Simulation summary

crystal	symmetry	theory	remark	result
strontium magnesium gold silicide Sr2MgAu4Si3	P-4m2	r2SCAN meta-GGA	-	unit cell volume 205.6 Å³; number of formula units Z 1; volume per atom 20.56 Å³
intermetallic TaSn	I4/mmm	GGA-PBEsol	-	unit cell volume 176.5 Å³; number of formula units Z 4
K3Ta2AsSe11	Cc	vdW-DF2	-	unit cell volume 2115 Å³; number of formula units Z 4
AlRu2MoN4	P3m1	GGA-PBEsol	-	unit cell volume (8 atoms) 80.44 Å³
intermetallic Fe2Ir4Au3	C2/m	GGA-PBEsol	-	unit cell volume (18 atoms) 261.2 Å³
intermetallic Mg2AuSn	P4/mmm	PET-OMat-S (machine-learned potential)	-	unit cell volume (4 atoms) 84.46 Å³; volume per atom 21.11 Å³
tungsten molybdenum sulfide W3MoS8	P-6m2	PBE+D3(BJ)	-	unit cell volume 208.5 Å³; number of atoms in the cell 12
rubidium calcium tin oxide Rb2CaSnO4	P2/m	MACE-MPA-0+D3(BJ) (machine-learned potential)	-	unit cell volume 129.1 Å³; number of formula units Z 1; volume per atom 16.13 Å³
CsCuF6	R-3	r2SCAN meta-GGA	doubtful: two programs disagree under PBEsol	unit cell volume (hexagonal axes) 393.5 Å³; number of formula units Z 3
PbMg3S4	R3m	PET-OMAD-S (machine-learned potential)	-	unit cell volume (hexagonal axes, Z = 3) 600.8 Å³
KInCr2O8	C2/m	r2SCAN meta-GGA	-	unit cell volume 387.4 Å³; number of formula units Z 2; volume per atom 16.14 Å³
CaBa3Si2O8	P-3m1	r2SCAN meta-GGA	-	unit cell volume 213.6 Å³; number of atoms in the cell 14
platinum gallium antimonide Pt2GaSb	P-6m2	r2SCAN meta-GGA	-	unit cell volume 75.44 Å³; number of formula units Z 1
intermetallic TiRuZnSn	I-4m2	GGA-PBEsol	-	unit cell volume (Z = 2) 124.6 Å³
magnesium cadmium zinc oxide Mg2CdZnO4	P4/mmm	GGA-PBEsol	-	unit cell volume 84.89 Å³; number of atoms in the cell 8
intermetallic MnFe3	P4/mmm	MEAM (force field)	-	unit cell volume 47.46 Å³; number of formula units Z 1; volume per atom 11.87 Å³